Calculated properties

RhMg (R-3m)
functional: PET-OMAD-S (machine-learned potential)
Poisson's ratio (Hill): 0.280
longitudinal sound velocity v_l (polycrystalline): 5.330 km s⁻¹
transverse elastic wave velocity in the polycrystal: 2.945 km s⁻¹
Debye characteristic temperature from elastic data: 399.5 K

Co3NTa3 (Fd-3m, no. 227)
functional: DFT (r2SCAN)
elastic constant C11: 412 GPa
elastic constant C12: 160 GPa
elastic constant C44: 78.8 GPa

BaIn4LaPd2 (Amm2, no. 38)
functional: DFT (r2SCAN)
average interband dielectric loss factor ε″ over the 800–2500 nm band: 32

CuRu2Sc3 (P4/mmm, no. 123)
functional: DFT (r2SCAN)
average interband dielectric loss factor ε″ over the 800–2500 nm band: 28

CoMn3Ni4 (P4/mmm, no. 123), uniaxial strain ε = +0.8% along [110]
functional: DFT (PBEsol)
remark: not the ground state
average strain perpendicular to the loading direction: -0.278 %

Ag2CdS2Se2Si (C2, no. 5), missing Se atom
functional: DD-RSH-CAM
trap level E_t − E_v (2+/0): 0.97 eV
trap depth E_c − E_t (2+/0): 1.18 eV

MgS (R3m), at 300 K
functional: DFT (r2SCAN)
κ_L along a: 36 W m⁻¹ K⁻¹
lattice thermal conductivity κ_l in the b direction: 36 W m⁻¹ K⁻¹
LTC along the c-axis: 31 W m⁻¹ K⁻¹

cubic ScB12(100) on an orthorhombic K2Se3(010) substrate
functional: r2SCAN+rVV10
remark: this method failed a lab check: work of separation
separation work: 1.48 J m-2

Hg2ZnTe3 (Cc)
functional: r2SCAN+rVV10
phonon free energy at 50 K: 15 meV per atom
phonon free energy at 100 K: 6 meV per atom
phonon free energy at 200 K: -29 meV per atom
phonon free energy at 298 K: -75 meV per atom
phonon free energy at 600 K: -261 meV per atom
phonon free energy at 1000 K: -567 meV per atom

Ag3Cl8Na3Zn (R-3m, no. 166)
functional: DFT (r2SCAN)
formation energy: -1.36 eV/atom

α-quartz silica, complex formed by a C substitutional on O and a Hf substitutional on Si
functional: hybrid DFT (HSE06)
remark: C_O–Hf_Si(+4) can rearrange into a lower defect; C_O–Hf_Si(+4) has rearranged away from the named sites; C_O–Hf_Si(+4) may not be converged; C_O–Hf_Si(+3) has rearranged away from the named sites; C_O–Hf_Si(+3) may not be converged; the host may rearrange around C_O–Hf_Si(+3); the host may rearrange around C_O–Hf_Si(+4)
trap level E_t − E_v (4+/3+): 0.39 eV
trap depth E_c − E_t (4+/3+): 7.39 eV

La2MnO6Sn (R-3, no. 148)
functional: r2SCAN+U
number of electrons in occupied 5d states per La atom: 1.2
centre of gravity of the occupied La 5d states with respect to the top of the valence band: -4.13 eV
number of electrons in occupied 4f states per La atom: 0.2
centre of gravity of the occupied La 4f states with respect to the top of the valence band: -3.36 eV
number of electrons in occupied 3d states per Mn atom: 5.2
centre of gravity of the occupied Mn 3d states with respect to the top of the valence band: -2.61 eV

Co5Ni4(301) surface (I4/mmm, no. 139)
functional: RPBE
adsorption energy of atomic hydrogen at the GGA-RPBE level: -0.39 eV

hexagonal Hf(10-10) on a tetragonal Sm2O2Te(101) substrate
functional: r2SCAN+rVV10
minimum interfacial distance: 2.01 angstrom
interface dipole barrier: 2.55 eV

B2Pt13 (P-1, no. 2)
functional: DFT (r2SCAN)
V/N: 15.2 Å³ per atom

bcc W(111) on an α-Cr2O3(0001) substrate
functional: r2SCAN+rVV10
minimum interfacial distance: 1.98 angstrom
interface dipole barrier: 0.88 eV